Li$_{4}$TeO$_{5}$ [#87] by G₀W₀@r2SCAN -> lifetime of electrons 15 eV above the conduction bottom by G0W0 8.54 fs